crystal & symmetry & case & theory & remark & result \\
\hline
Ba3(BO3)P & P63/mmc & N on O's site & r²SCAN with HSE06 band edges & further charges may be stable & emission width at 300 K (electron capture at charge 0) 0.52 eV \\
InGaS3 & Cmc21 & Ga interstitial & r²SCAN+rVV10 with HSE06 band edges & further charges may be stable & emission width at 300 K (electron capture at charge +2) 0.33 eV \\
C12H6Li2O4 (dilithium naphthalenedicarboxylate) & P21/c & O vacancy, site 4e at 0.1 0.67 0.57 & r²SCAN+rVV10 with HSE06 band edges & - & emission width at 300 K (electron capture at charge +1) 0.69 eV \\
Sr5Mo2N7 & P-1 & Si on N's site, site 2i at 0.03 0.55 0.82 & r²SCAN with HSE06 band edges & - & emission width at 300 K (electron capture at charge 0) 0.41 eV \\